{"compound": "TiSnO4", "space_group": "No. 119", "system": "at 300 K", "method": "r2SCAN", "phononic part of the thermal conductivity [W/(m·K)]": 9.2, "phonon thermal conductivity of the isotopically pure crystal [W/(m·K)]": 9.2, "lattice contribution to the thermal conductivity with 100 nm grains [W/(m·K)]": 6.7, "phonon thermal diffusivity [mm²/s]": 3.8, "ρc_v [MJ/(m³ K)]": 2.44, "heat-capacity-weighted anharmonic linewidth-to-frequency ratio in percent": 3.0}